{"formula": "BaCaMgAsP", "sg": "Cmc2_1", "case": "barium vacancy defect (Vac_Ba), at the chemical potential limit most favorable to the defect", "xc": "r²SCAN+rVV10 with HSE06 band edges", "defect formation energy of the +2 charge state for EF at the valence band edge [eV]": 3.52, "defect formation energy of the 0 charge state for EF at the valence band edge [eV]": 3.14, "defect formation energy of the -1 charge state for EF at the valence band edge [eV]": 3.16, "defect formation energy of the -2 charge state for EF at the valence band edge [eV]": 3.25}
{"formula": "Ca2PaN3", "sg": "Immm", "xc": "r2SCAN meta-GGA", "theoretical direct band gap [eV]": 1.75, "theoretical E_gap with SO coupling [eV]": 1.49}
{"formula": "Ba3Bi2Se6", "sg": "C2/m", "xc": "r²SCAN+rVV10", "G-modulus [GPa]": 17, "Young's modulus (Y) [GPa]": 46}
{"formula": "Tl3Ca2US6", "sg": "C2/m", "xc": "r²SCAN+rVV10 shifted to the HSE06 gap", "index of refraction for a-polarized light (589 nm)": 2.65, "refractive index for 589 nm light polarised parallel to the b-axis": 2.66, "index of refraction at 589 nm for light polarized perpendicular to the ab-plane": 2.79}
{"formula": "BaBi4O6Br2", "sg": "I4/mmm", "xc": "r²SCAN+SOC", "remark": "The undoped crystal's own electrons and holes change the coefficient by 10 μV/K or more up to 10²¹ per cm³ at 300 K, up to 10²¹ at 600 K and up to 10²¹ at 900 K, and the second set's often at heavier doping and lower temperature too. Those values, of which some even have their sign reversed, hang on the overlap, and on giving electrons and holes the same relaxation time. r2SCAN can close a real gap", "S (undoped, τ ∝ 1/DOS, 300 K) [μV K⁻¹]": -74, "S (undoped, τ ∝ 1/DOS, 600 K) [μV K⁻¹]": -95, "S (undoped, τ ∝ 1/DOS, 900 K) [μV K⁻¹]": -86}
{"formula": "LiCaSb", "sg": "Pnma", "xc": "HSE06 hybrid DFT", "theoretical direct band gap [eV]": 1.17}
{"formula": "TiTcRhSn", "sg": "F-43m", "case": "tin-119 Mössbauer spectra", "xc": "r2SCAN meta-GGA", "Sn Mössbauer isomer shift with respect to CaSnO3 or SnO2 [mm/s]": 1.24, "Mössbauer quadrupole splitting of tin [mm/s]": 0.00}
{"formula": "LiLuCu2F8", "sg": "I422", "xc": "r²SCAN+U", "formation energy relative to the convex hull [meV per atom]": 31, "volumetric mass density [g/cc]": 5.60}
{"formula": "(S8)3(AsI3)", "sg": "R3m", "xc": "r²SCAN+rVV10", "c-axis hole mass mh,c [mₑ]": 1.0}
{"formula": "CaYSb", "sg": "I4/mmm", "xc": "r²SCAN+rVV10", "ρλ along the worst axis [×10⁻¹⁶ Ω m²]": 135, "spin polarization P of the electric current [%]": 19}
{"formula": "Ba2CaAl2P4", "sg": "C2/m", "case": "oxygen replacing phosphorus (O_P), atomic position 4i: 0.47, 0, 0.25", "xc": "r²SCAN+rVV10 with HSE06 band edges", "(1+/0) defect level above the top of the valence band [eV]": 1.00, "(1+/0) defect level below the bottom of the conduction band [eV]": 0.02}
{"formula": "YMgCu2", "sg": "P63/mmc", "case": "(10-10) surface, ending in YCu2 over YCu2", "xc": "r2SCAN meta-GGA", "work function [eV]": 3.35}
{"formula": "Ca4ZnO5", "sg": "I4", "case": "electron carriers", "xc": "HSE06+SOC", "S (900 K, doping 1e+18 cm⁻³) [μV K⁻¹]": -526, "S (900 K, doping 1e+19 cm⁻³) [μV K⁻¹]": -330, "S (900 K, doping 1e+20 cm⁻³) [μV K⁻¹]": -150}
{"formula": "Ti3W2O12", "sg": "Pbcn", "xc": "HSE06 hybrid DFT", "theoretical direct band gap [eV]": 3.85}
{"formula": "HfMoTc", "sg": "Cmcm", "xc": "r²SCAN+rVV10", "bulk elastic modulus [GPa]": 225}
{"formula": "Co4Ni3Cu", "sg": "P2/m", "xc": "r2SCAN meta-GGA", "magnetic moment per atom [Bohr magnetons per atom]": 1.19}